Computed values

Stillinger-Weber (force field) run on CdHgSeTe in #160 finished: cell volume V (hexagonal axes) = 370.7 Å³, number of formula units Z = 3
r2SCAN run on tetragonal scheelite bismuth orthovanadate finished: unit cell volume = 304.8 Å³, number of formula units Z = 4
EAM (force field) run on Zr5Al3 in #140 finished: unit cell volume (Z = 4) = 688.8 Å³, volume per atom = 21.53 Å³
PBEsol run on Li3CaC2 in P4/mmm finished: cell volume (Z = 1) = 87.78 Å³, volume per atom = 14.63 Å³
PBEsol run on gamma-CuTi-type ZrAg finished: unit-cell volume (Z = 2) = 77.48 Å³
r2SCAN run on NbW5 in #65 finished: unit cell volume (Z = 2) = 194.2 Å³, volume per atom = 16.18 Å³
r²SCAN+rVV10 run on Cs2AuBr5 in #107 finished: conventional cell volume (16 atoms) = 594.2 Å³, volume per atom = 37.14 Å³
r2SCAN run on Ni7PdAl4 in Pm finished: cell volume = 139.8 Å³, number of atoms in the cell = 12
HISS run on In4Ga in #2 finished: unit cell volume = 247.7 Å³, number of formula units Z = 2
r2SCAN run on VFeAs2 in #11 finished: cell volume V (8 atoms) = 122.0 Å³
r²SCAN+rVV10 run on Al3V(OH)12 in #1 finished: cell volume V = 190.7 Å³, number of formula units Z = 1
SOGGA run on Cu2SiSe4 in #121 finished: volume of the unit cell = 289.1 Å³, number of formula units Z = 2
r²SCAN+rVV10 run on TiSiPo in P4/nmm finished: volume of the unit cell = 129.9 Å³, number of formula units Z = 2, volume per atom = 21.65 Å³
r2SCAN run on Ra2SrIrO6 in #225 finished: unit-cell volume = 648.0 Å³, number of atoms in the cell = 40
PBEsol run on SrLa2S2H4 in #139 finished: unit cell volume (Z = 2) = 303.7 Å³, volume per atom = 16.87 Å³
LDA run on IrWO5 in Pm finished: cell volume V (Z = 1) = 88.93 Å³, volume per atom = 12.70 Å³